Calculated properties

tetragonal Ba2S3 (space group I41md), temperature: 300, grain: 20, mass of: S, mass: 8.0 by Boltzmann equation in r2SCAN, with S's mass set to 8 -> average lattice thermal conductivity at 300 K for a grain size of 20 nm (BTE, r2SCAN, atomic mass of one element modified) 0.67 W m-1 K-1